Task: estimate the PBEsol result for Na2AlGaS4 (space group I-4, #82).
Answer: energy of formation -1.09 eV per atom

Task: estimate the TM result for Cd3Mg2S4Te (space group R3m, #160) (remark: doubtful: it includes the strain energy of another functional's geometry).
Answer: energy of formation -0.81 eV per atom

Task: estimate the r2SCAN+U+rVV10 result for Tl2MnBrCl3 (space group Immm).
Answer: energy of formation -1.27 eV per atom

Q: What does r2SCAN+U give for LiUCl5 (space group C2/c, #15)?
A: The energy of formation is -2.05 eV per atom.

Task: estimate the r2SCAN result for Hf3Zn2 (space group P4/mmm, #123).
Answer: energy of formation -0.18 eV per atom

Task: estimate the r2SCAN result for LaEuN3 (space group Cmcm).
Answer: energy of formation -1.08 eV per atom

Task: estimate the r2SCAN result for Ca2RuIn (space group C2/m, #12).
Answer: energy of formation -0.27 eV per atom

Task: estimate the r2SCAN result for Pb16AuZr15O48 (space group P1, #1).
Answer: energy of formation -2.56 eV per atom

Task: estimate the HSE06 result for HoVO4 (space group I41/a).
Answer: energy of formation -3.11 eV per atom

Task: estimate the r2SCAN+rVV10 result for Cs2NaGaCl6 (space group P-3m1, #164).
Answer: energy of formation -1.98 eV per atom

Task: estimate the r2SCAN result for Ca3ZnO4 (space group Amm2) (remark: doubtful: two programs disagree under PBEsol).
Answer: energy of formation -2.63 eV per atom

Task: estimate the r2SCAN result for Ba2Au4AlSn3 (space group P-4m2).
Answer: energy of formation -0.64 eV per atom